Calculated properties

CaFe2Al2B in P4/mmm by r²SCAN → logarithmic derivative of the magnetic moment with respect to volume 1.70, incompressibility K 89.0 GPa
ScTiP in P4/nmm by r²SCAN → logarithmic derivative of the magnetic moment with respect to volume 1.81, incompressibility K 126 GPa